Co3Pt5 (space group P4/mmm) was studied in DFT (PBEsol) (remark: without LO-TO splitting), where its ω_max(Γ) equals 264 cm-1.

La2NiN2 (space group I4/mmm) was studied in DFT-LDA (remark: without LO-TO splitting), where its ω_max(Γ) equals 618 cm-1.

SbAs3Se6 (space group P2_1/m) was studied in r2SCAN+rVV10 (remark: without LO-TO splitting), where its ω_max(Γ) equals 264 cm-1.

Y2B (space group R-3m) was studied in DFT-LDA (remark: without LO-TO splitting), where its ω_max(Γ) equals 448 cm-1.